Calculated properties

Task: estimate the r2SCAN result for InTaO2 (No. 194).
Answer: heat of formation -1.9 eV/atom

Task: estimate the rVV10 result for C6Al2Cl10N2S4 (No. 2).
Answer: heat of formation -0.6 eV/atom

Task: estimate the r²SCAN+rVV10 result for Ni4CuAgAl6 (No. 12).
Answer: heat of formation -0.5 eV/atom

Q: What does r2SCAN give for CaMg2Zn9 (R-3m)?
A: The electron-phonon resistivity at 300 K is 15 uOhm cm.

Q: What does r²SCAN+rVV10 give for La3Au3Bi4 (I-43d) (remark: without LO-TO splitting)?
A: The highest-frequency Γ mode without LO–TO splitting is 132 cm^-1.

Q: What does SevenNet-l3i5 (machine-learned potential) give for CuZn5Ga4 (No. 166) (remark: doubtful: it relaxed to a cell whose proportions differ from the given one's by over 8%; without LO-TO splitting)?
A: The highest-frequency Γ mode without LO–TO splitting is 209 cm^-1.

Task: estimate the r2SCAN result for the Sr2Ti2O5 (101) surface (No. 123) (Sr termination above TiO and, on the other side, TiO termination above O).
Answer: mean surface energy γ 1.18 J m⁻² and mean surface stress (fxx + fyy)/2 (tension positive) 1.1 N/m

Q: What does r2SCAN give for Ba2InRuO6 (No. 164)?
A: The Bader volume averaged over Ba sites is 22.6 Å3, the Bader volume averaged over In sites is 10.9 Å3, the Bader volume averaged over Ru sites is 9.6 Å3 and the Bader volume averaged over O sites is 13.0 Å3.

Task: estimate the PBEsol result for Sc3ZnIn3Si2 (No. 189).
Answer: electronic density of states near the Fermi level (within about 0.2 eV) 0.577 states/eV per atom, VRH shear modulus G 40.31 GPa, E_Hill 104.5 GPa, elastic constant C11 142.1 GPa, elastic constant C12 66.41 GPa and elastic constant C13 55.97 GPa

Q: What does PBEsol give for a neutral O interstitial defect in Mg2WRh3 (No. 123) (24-atom host supercell)?
A: The electronic density of states near the Fermi level (within about 0.4 eV) is 0.596 states/eV per atom.

Q: What does r²SCAN+U give for MgNi2O4 (No. 57)?
A: The density of states at the Fermi energy is 0.014 per eV per atom.

Task: estimate the HISS result for Zr2CoNi (P21/m) (at 4 GPa).
Answer: electronic density of states near the Fermi level (within about 0.2 eV) 0.580 states/eV per atom

Task: estimate the r2SCAN result for Y3CuAl5 (No. 189).
Answer: unscreened intraband plasma energy 3.33 eV, lowest principal unscreened plasma frequency 2.89 eV, lowest volume plasmon energy Ep 14.25 eV, solar absorptance at zero transmittance 44 %, daylight transmittance of a 10 nm film 21 % and spectral extent of optical hyperbolicity 0.00 eV

Task: estimate the r2SCAN result for YHf4Ir5 (P4/mmm).
Answer: reflectivity at 450 nm 35 %, reflectivity at 550 nm 39 %, reflectivity at 633 nm 46 % and reflectivity at 650 nm 49 %

Task: estimate the r²SCAN+rVV10 result for C11H16N2O6Zn (No. 1).
Answer: hole effective mass mh* at 4° from [100] 2.2 m_e and hole effective mass at 18° from the b axis 21 m_e

Q: What does r2SCAN give for ScMg3Pd4 (No. 123)?
A: The interband ε2 at 3 eV is 9.7 and the interband ε2 at 5 eV is 5.1.

Task: estimate the r2SCAN result for VFeCoIr (No. 47).
Answer: Fe–Co nearest-neighbor distance 2.58 angstrom and V–Ir nearest-neighbor distance 2.58 angstrom

Q: What does r²SCAN+U give for FeAsO4 (No. 152)?
A: The mean Fe spin magnetic moment including the spin polarization it induces is 5 μ_B.

Q: What does PBE0 give for C on the O site neighboring Ca on the Hf site in monoclinic HfO2 (No. 14)?
A: The metastable (-1/-2) CTL above the VBM is 4.16 eV and the metastable (-2/-3) CTL above the VBM is 4.12 eV.

Q: What does r2SCAN give for MgSn(PO4)2 (No. 12) (at 300 kelvin)?
A: The median group speed of heat-carrying modes in the direction of poorest heat conduction is 2.0 km s⁻¹ and the median lifetime of phonons carrying heat along the worst-conducting direction is 8.1 ps.

Task: estimate the r2SCAN result for RbLiBr2 (No. 71).
Answer: lowest zone-centre optic mode frequency (negative when imaginary) 26.74 cm^-1, one-third of the trace of the high-frequency dielectric tensor 2.603 and directionally averaged long-wavelength refractive index 1.613

Task: estimate the r²SCAN+rVV10 result for the BaSr3Bi2O (110) surface (No. 107) (a half layer of Sr termination above BaSrBi2O, from the bulk band edges).
Answer: E_vac − E_CBM 1.5 eV

Task: estimate the MACE-MPA-0 (machine-learned potential) result for rutile TiO2.
Answer: lowest zone-centre optic mode frequency (negative when imaginary) -111.8 cm^-1

Task: estimate the r²SCAN+U result for MnOF2 (No. 14).
Answer: mean phonon frequency 280 cm^-1, ΘD from the first moment of the phonon DOS 537 K, widest phononic band gap 818 cm^-1, energy of zero-point lattice vibrations 52.1 meV per atom and specific heat cv at 298 K 0.777 kJ/(kg K)

Q: What does r2SCAN give for Zr3NiPt2Zn2Al (No. 38)?
A: The bulk modulus is 156 GPa.

Task: estimate the r²SCAN with HSE06's shift result for amorphous Ge33In18Te49 (remark: a learned potential made the glass).
Answer: optical constant n at 1550 nm 4.254

Q: What does r²SCAN with HSE06 band edges give for K on the In site in bixbyite In2O3 (No. 206) (8a site, fractional coordinates 0, 0, 0, growth limit where the defect forms most readily)?
A: The ΔEf(q = 0) with the Fermi energy at the VBM is 5.09 eV, the ΔEf(q = -1) with the Fermi energy at the VBM is 5.99 eV and the ΔEf(q = -2) with the Fermi energy at the VBM is 7.44 eV.

Q: What does PBEsol give for V2SiMoC4 (No. 156)?
A: The lowest zone-centre optic mode frequency (negative when imaginary) is 83.19 cm^-1.

Q: What does B3LYP give for MgAl2GeN4 (No. 121)?
A: The computed Eg is 5.2 eV.

Task: estimate the RPA@r²SCAN result for LiScTe2 (No. 164).
Answer: heat of formation -1.4 eV/atom

Task: estimate the r²SCAN's bands fitted to HSE06's (with spin-orbit coupling) result for ZnIn2Se4 (I-4).
Answer: HSE06+SOC band gap of the bands used 1.83 eV

Task: estimate the HSE06 result for MgCd3S3Se (Fmmm).
Answer: computed Eg 1.0 eV